Calculated properties

According to EAM (force field), L12 TaCo3 in Pm-3m, #221 has a cell volume V of 49.33 Å³ and a number of atoms in the cell of 4.